Computed values

InGaS₃ (space group Cmc2₁, #36)
functional: r2SCAN+D3(BJ)
conventional cell volume: 444.5 Å³
number of formula units Z: 4
volume per atom: 22.23 Å³

Fe₅Co₆Al (space group Immm, #71)
functional: DFT-r2SCAN
unit cell volume: 274.8 Å³
number of atoms in the cell: 24

Ti2TeSe (space group P-6m2)
functional: BEEF-vdW
unit cell volume: 77.50 Å³
number of formula units Z: 1

HgPtO₂ (space group R3̄m, #166)
functional: DFT-r2SCAN
conventional cell volume (hexagonal axes): 196.9 Å³
number of formula units Z: 3

AgCd₂GaSe₄ (space group Pm, #6)
functional: LAK
cell volume: 230.3 Å³
number of atoms in the cell: 8

CdHgZnS₃ (space group Imm2, #44)
functional: DFT-PBEsol
unit cell volume (Z = 2): 276.4 Å³

VGaO₂ (space group R3̄m, #166)
functional: DFT-PBEsol
unit cell volume (hexagonal axes): 128.7 Å³
number of atoms in the cell: 12

La₄Cu₄As₃P (space group Imm2, #44)
functional: DFT-PBEsol
cell volume V: 489.6 Å³
number of formula units Z: 2
volume per atom: 20.40 Å³